Simulation summary

Formula  Space group  Method  Remark  Result
indium(III) selenide  No. 9  HSE06 + SOC  -  intrinsic Seebeck coefficient at 900 K -597 μV/K
Sr3Ir2In3  Cmcm  r²SCAN  -  dip position in the reflection spectrum 650 nm; dip reflectivity R_dip 49 %
MnAl2  No. 227  r²SCAN  -  cell volume per atom 14.8 Å³/atom
LiBa2CuP2  No. 187  r²SCAN  -  nearest-neighbour Cu–P distance 2.50 angstrom; nearest-neighbour Li–P distance 2.50 angstrom; nearest-neighbour Ba–Cu distance 3.36 angstrom
NaGeP  No. 186  PET-OMAD-S (machine-learned potential)  -  Hill shear modulus 26.51 GPa; aggregate Young's modulus Y (VRH) 65.58 GPa; single-crystal elastic constant C11 98.67 GPa; single-crystal elastic constant C12 22.85 GPa; single-crystal elastic constant C13 20.32 GPa; single-crystal elastic constant C33 60.11 GPa
Hf3O3N2  No. 63  r²SCAN  -  calculated Eg^dir (with SOC) 3.87 eV
C4H11BBrF4N  No. 11  r²SCAN+rVV10  -  B-site Vzz 0.162 ×10²¹ V/m²; asymmetry parameter η of the B EFG tensor 0.49; magnitude of the B quadrupole coupling constant 0.159 MHz; highest-frequency B NQR line 0.083 MHz; N-site Vzz 0.86 ×10²¹ V/m²; asymmetry parameter η of the N EFG tensor 0.55
Y3Cu3Al8  No. 71  r²SCAN  -  reflectivity for light of wavelength 450 nm 57 %; reflectivity for light of wavelength 550 nm 56 %; reflectivity for light of wavelength 633 nm 57 %; reflectivity for light of wavelength 650 nm 56 %
Cu2ZnMnS4  No. 121  r²SCAN  -  ħω_p (intraband, unscreened) 2.50 eV; smallest principal Drude plasma energy ħω_p 2.42 eV; lowest bulk plasmon energy 1.71 eV; transparency bandwidth above the plasmon resonance 0.67 eV; solar absorptivity of the opaque material 58 %; VLT (10 nm film) 88 %
iron disilicide  No. 139  PBEsol+SOC  doubtful: it includes the strain energy of another functional's geometry  relative energy vs. the Cmce polymorph 289.4 meV atom⁻¹
AgTa2F12  No. 2  r²SCAN+rVV10  without LO-TO splitting  top zone-centre optical mode 730 cm^-1
Cu2Au4Al3  Imm2  r²SCAN  -  shear modulus G 35 GPa; Young's modulus 98 GPa
MoNi2Pd6  No. 12  r²SCAN  -  magnetic moment 0.00 μ_B/atom
YBiBr6  No. 5  r²SCAN+rVV10 shifted to the HSE06 gap  -  refractive index n for 589 nm light polarised normal to (001) 2.12; na(589 nm) 2.18; refractive index at 589 nm for light polarized along b 2.18
erbium orthovanadate  No. 141  r²SCAN  -  optical dielectric constant 4.01; ε0 − ε∞ 7.14; index of refraction (n) 2.00; optical birefringence 0.188; reflectance in the transparent region below the gap 0.111; optical polarizability 9.28 Å³ per formula unit
ZrMn2  No. 166  r²SCAN  -  reflectivity for light of wavelength 450 nm 50 %; reflectivity for light of wavelength 550 nm 55 %; reflectivity for light of wavelength 633 nm 56 %; reflectivity for light of wavelength 650 nm 56 %